GaSiP (R3m) was studied in PBEsol, where its entropy (298.15 K) equals 71.43 J/(mol K).

Within r2SCAN, V4Ir5Al (No. 123) is found to have a distance to the convex hull of 36 meV per atom, an E_coh per atom of 6.45 eV per atom, a density of states at the Fermi energy of 0.62 per eV per atom, an unrenormalised electronic heat capacity coefficient of 14.6 mJ/(mol K²), a density of 14.45 g/cm3 and a SOC-corrected formation energy of -0.648 eV per atom.